Computed values

Task: estimate the r²SCAN+U result for LiScPu2O8 in Cmmm, orthorhombic.
Answer: nearest neighbours (Pu–O) 1.91 Å, nearest neighbours (Sc–O) 2.04 Å and nearest neighbours (Li–O) 2.10 Å

Q: What does r2SCAN meta-GGA give for Sr3Ga2ZrO8 in P-3m1?
A: The nearest neighbours (Ga–O) is 1.75 Å, the nearest neighbours (Zr–O) is 2.07 Å and the nearest neighbours (Sr–O) is 2.24 Å.